Calculated properties

With LDA, we obtain for RuNiAl$_2$ intermetallic [P4/mmm] a conventional cell volume of 49.02 Å³ and a number of atoms in the cell of 4.
Calculations on ordered Ga$_{0.5}$Al$_{0.5}$P [P3m1] with LDA yield a unit cell volume of 238.3 Å³ and a number of atoms in the cell of 12.
With r²SCAN+rVV10, we obtain for Bi$_2$FeTe$_5$ (bismuth iron telluride) [C2/m] a conventional cell volume of 501.3 Å³ and a number of atoms in the cell of 16.
With r2SCAN, we obtain for URh2Ga2 [#69] a unit cell volume of 356.4 Å³, a number of atoms in the cell of 20 and a volume per atom of 17.82 Å³.
With PET-OMat-S (machine-learned potential), we obtain for Ti$_5$Mo$_3$ intermetallic [Pmm2] a conventional cell volume of 131.6 Å³ and a number of atoms in the cell of 8.
With r2SCAN, we obtain for NpMn2Si2 [P4/mmm] (remark: doubtful) a volume of the unit cell of 160.7 Å³ and a number of atoms in the cell of 10.
With PET-OMat-S+D3(BJ) (machine-learned potential), we obtain for Ga2AlP3 [Imm2] a unit cell volume (Z = 2) of 242.4 Å³ and a volume per atom of 20.20 Å³.
With SOGGA, we obtain for PbSiOSe$_2$ [P2$_1$2$_1$2$_1$] a volume of the unit cell (Z = 4) of 480.7 Å³.
Calculations on CdGe$_2$O$_5$ [C2/c] with r2SCAN yield a volume of the conventional unit cell (32 atoms) of 361.9 Å³.
Calculations on ferroelectric LiTaO3 [R3c] with WC yield a volume of the conventional unit cell (hexagonal axes, Z = 6) of 316.4 Å³.
Calculations on Ba$_4$PtO$_6$ (barium platinum oxide) [R-3c] with r2SCAN yield a unit-cell volume (hexagonal axes, Z = 6) of 1155 Å³ and a volume per atom of 17.50 Å³.
With HISS, we obtain for H4ZnO2Br2 [C2/m] a volume of the unit cell of 280.8 Å³ and a number of formula units Z of 2.